formula & symmetry & system & functional & remark & result & experiment \\
\hline
CaGa2S4 & Cccm & at 600 K & r²SCAN & - & median v$_{g}$ of heat-carrying phonons along the direction of lowest κ 1.9 km/s; median phonon scattering time for heat-carrying modes in the direction of poorest heat conduction 3.7 ps & - \\
ZnGaSnSb3 & Imm2 & neutral Sb vacancy (next to 2 Sn and 2 Zn), 30-atom cell, from the pure elements & MS-B86bl & doubtful: it includes the strain energy of another functional's geometry & formation energy E$_{f}$ 1.00 eV & - \\
SrBi & C2/m & - & r²SCAN+rVV10 & - & volume per atom 36.5 A^3/atom & - \\
InSe(0001) [P-6m2] on top of PbTiO$_{3}$(100) [P4mm] & - & - & r²SCAN+rVV10 with HSE06 band edges & - & VBO (InSe relative to PbTiO$_{3}$) 0.47 eV; CBO (InSe relative to PbTiO$_{3}$) -1.28 eV & - \\
Ba$_{6}$Nb$_{4}$O$_{18}$Sn & R-3m, no. 166 & O vacancy, site 18h at 0.16 0.84 0.53, in the growth that favours it most & r²SCAN with HSE06 band edges & further charges may be stable & defect formation energy of the +2 charge state for E$_{F}$ at the valence band edge -4.98 eV; defect formation energy of the +1 charge state for E$_{F}$ at the valence band edge -1.43 eV; defect formation energy of the 0 charge state for E$_{F}$ at the valence band edge 2.60 eV & - \\
InGaZnO4 & P2/m & N on O's site next to a vacancy of Ga, an ordered alloy & r²SCAN & v_Ga can rearrange into a lower defect & E$_{b}$ (energy released on pairing) for $\mathrm{N_{O}}^{×}$ + $\mathrm{V_{Ga}}$′′′ -> ($\mathrm{N_{O}}$-$\mathrm{V_{Ga}}$)′′′ -0.23 eV & - \\
Sr2CuO2Br & R-3m & - & r²SCAN with spin–orbit coupling & - & valence-band spin splitting 0.00 meV; VB spin-splitting coefficient α 0.00 eV Å; conduction-band spin splitting 0.00 meV; conduction band spin splitting parameter α$_{c}$ 0.00 eV Å & - \\
Sc$_{8}$Se$_{3}$Si$_{4}$Te & R-3m, no. 166 & - & r²SCAN & - & formation enthalpy -1.26 eV atom⁻¹ & - \\
Ca2CdP2 & Cmc21 & electrons & HSE06 with spin–orbit coupling & - & Seebeck coefficient at 600 K and a carrier concentration of 1e+18 cm⁻³ -588 uV/K; Seebeck coefficient at 600 K and a carrier concentration of 1e+19 cm⁻³ -392 uV/K; Seebeck coefficient at 600 K and a carrier concentration of 1e+20 cm⁻³ -210 uV/K; Seebeck coefficient at 600 K and a carrier concentration of 1e+21 cm⁻³ -79 uV/K & - \\
Ca$_{3}$Mn$_{5}$O$_{24}$Sr$_{5}$Ti$_{3}$ & P1, no. 1 & - & r²SCAN+U & - & magnetization 0.079 T & - \\
cubic perovskite AlNdO$_{3}$ & Pm-3m, no. 221 & - & r²SCAN & - & mass per unit volume 6.94 g/cm³ & AlNdO3 (perovskite, R-3c): density 6.89 g/cm³ (from unit-cell volume) \\
CH5O3P & P21/c & - & r²SCAN+rVV10 & - & electron effective mass 0.55 m_0 & - \\
AuPdZn$_{4}$ & C2/m, no. 12 & - & r²SCAN & - & ⟨q$_{Bader}$⟩(Pd) -0.58 e; ⟨q$_{Bader}$⟩(Au) -0.79 e; ⟨q$_{Bader}$⟩(Zn) 0.34 e & - \\
Sn$_{14.9}$Zn$_{11.5}$In$_{6.1}$Ge$_{5.7}$O$_{61.8}$ glass & - & - & r²SCAN+rVV10 & a learned potential made the glass & mass density ρ$_{m}$ 6.005 g/cm³; E 100.984 GPa; cation coordination number (mean) 5.139; avg. bond length 2.025 Å; per-atom formation energy -1.712 eV atom⁻¹ & - \\
Cu$_{2}$La$_{3}$Pd$_{4}$ & C2/m, no. 12 & - & r²SCAN & - & D(E$_{F}$) 0.38 per eV per atom & - \\
C$_{2}$FeO$_{6}$Zn & R-3, no. 148 & - & r²SCAN+U & - & mass per unit volume 4.19 g/cm³; formation energy ΔE$_{cp}$ relative to the most competing phases 0 meV/atom & - \\
As$_{3}$Ga$_{4}$N & P-43m, no. 215 & - & r²SCAN & - & perceptual lightness L* 61; a* value 1; CIELAB b* (+ yellow, − blue) -7; C* 7 & - \\
TiWAu & P-3m1 & - & vdW-DF-cx & - & volume per atom 16.0 A^3/atom & - \\
MoPd2Zn & P4/mmm & - & r²SCAN & - & magnetic moment per atom 0.00 μ_B/atom & - \\
BeSe$_{4}$Zn$_{3}$ & P-43m, no. 215 & - & r²SCAN+rVV10 & - & bulk modulus B$_{0}$ 71 GPa & - \\
AuCsP & Cmce, no. 64 & - & r²SCAN+rVV10 shifted to the HSE06 gap & - & n$_{∞}$ 2.63; electronic part of the relative permittivity (ε$_{el}$) 6.93; 589 nm refractive index 3.20; optical anisotropy Δn in the long-wavelength limit 0.428; birefringence Δn at 589 nm 1.002; direct absorption onset at α = 1 μm⁻¹ 1.99 eV & - \\
CeNa$_{3}$Sb$_{3}$Se$_{8}$ & R-3m, no. 166 & - & r²SCAN+rVV10 & - & calculated spin-orbit-corrected direct band-gap energy 0.67 eV & - \\
Ba$_{2}$CaO$_{18}$P$_{4}$V$_{2}$ & Pc, no. 7 & - & r²SCAN & - & hole effective mass along b 9.9 m_0; hole effective mass at 16 degrees from the direction perpendicular to the ab plane 26 m_0 & - \\
F$_{6}$O$_{6}$Sb$_{4}$Zn$_{3}$ & I-43m, no. 217 & - & r²SCAN & - & energy above the convex hull 0.0 meV/atom; cohesive energy (E$_{coh}$) 3.92 eV atom⁻¹; mass per unit volume 5.45 g/cm³; spin-orbit-corrected formation energy per atom -1.971 eV atom⁻¹ & - \\
AuPdTi$_{3}$ & I4mm, no. 107 & - & r²SCAN & - & shear elastic modulus 53.7 GPa; E 143 GPa; Poisson's ratio σ 0.33; mass per unit volume 8.92 g/cm³; bulk modulus under hydrostatic loading 140 GPa; A$_{U}$ 0.78 & - \\
Sr9Cu2Zn4O14 & C2/m & Cu on Zn's site, site 4i at 0.4 0 0.46 & r²SCAN with HSE06 band edges & further charges may be stable & no-phonon line energy for hole trapping by the defect in charge state -1 2.12 eV & - \\
Cr$_{2}$Ge$_{2}$Ni$_{2}$O$_{9}$ & P-3c1, no. 165 & - & r²SCAN+U & - & formation enthalpy -1.84 eV atom⁻¹ & - \\
BaAgScS3 & Cmcm & - & r²SCAN with spin–orbit coupling & - & valence-band spin splitting 0.00 meV; VB spin-splitting coefficient α 0.00 eV Å; conduction-band spin splitting 0.00 meV; conduction band spin splitting parameter α$_{c}$ 0.00 eV Å & - \\
O$_{9}$Sc$_{2}$Se$_{3}$ & P6$_{3}$/m, no. 176 & F at the O position, site 12i at 0.17 0.75 0.58 & HSE & - & (+/0) CTL above the VBM 2.78 eV; (+/0) CTL below the CBM 2.93 eV; (0/-) CTL above the VBM 3.66 eV; (0/-) CTL below the CBM 2.05 eV & - \\
Hf3Ir3GaGe2 & P-62m & - & r²SCAN & - & formation enthalpy -0.92 eV atom⁻¹ & - \\
AsLa$_{2}$O$_{2}$ & I4/mmm, no. 139 & - & HSE & without LO-TO splitting & highest Γ-point phonon frequency 466 1/cm & - \\
AuBrCsI$_{2}$ & I4/mmm, no. 139 & - & r²SCAN+rVV10 shifted to the HSE06 gap & - & direct absorption onset at α = 10 μm⁻¹ 0.85 eV; limiting efficiency of a 0.5-micrometre-thick solar cell based on the direct absorption spectrum 24.3 % & - \\